Simulation summary

NiAu₂ in Cmmm, Amm2 order by EAM (force field) (remark: doubtful: it relaxed to a cell whose proportions differ from the given one's by over 8%) → volume 15.1 Å³ per atom
PdNiAu₆ in I4/mmm by DFT-PBEsol → volume 15.9 Å³ per atom
La₅Cu₆ in Cmmm by DFT (r2SCAN) → volume 23.9 Å³ per atom
Al₁₀As₈BiP in P4̄ by hybrid DFT (HSE06) → volume 23.4 Å³ per atom
Sc₄Ni₂PtZn in R3̄m by DFT (r2SCAN) → volume 16.8 Å³ per atom
LiCu₃TiTe₄ in P4̄3m by rev-vdW-DF2 → volume 24.9 Å³ per atom
Pd₆PtGa₂ in Fmmm by DFT (r2SCAN) → volume 14.8 Å³ per atom
Cu₂NiO₂ in C2/c by DFT (r2SCAN) → volume 12.4 Å³ per atom
TaV₂C in P6₃/mmc by DFT (r2SCAN) → volume 12.7 Å³ per atom
Y₄SeS₂ in R3̄m by vdW-DF3-opt1 → volume 23.5 Å³ per atom
Cs₃RbAu₂AsP in Pm by DFT (r2SCAN) → volume 35.3 Å³ per atom
K2Pt(SH)6 in P-3 by r2SCAN+rVV10 → volume 18.4 Å³ per atom